tetragonal Cu<sub>11</sub>CoIn<sub>4</sub>S<sub>16</sub> [#115] by r2SCAN+rVV10 -> maximum atomic magnetic moment μ<sub>max</sub> 2.08 Bohr magnetons, magnetisation μ<sub>0M</sub> 0.05 T, abs((N_↑ − N_↓)/(N_↑ + N_↓)) at E<sub>F</sub> 1 %, energy of the lowest non-ferromagnetic order relative to the ferromagnetic state 21 meV per magnetic atom